First-principles data

| Compound | Space group | Theory | Formation energy [eV per atom] |
|---|---|---|---|
| MgHfCo2 | Fm-3m | LDA | -0.27 |
| Li4PbFeO6 | C2 | r²SCAN+U | -1.72 |
| Cs3Ag3As2 | R-3m | PBEsol | -0.34 |
| RePd2PtO6 | Cmmm | PBEsol | -0.61 |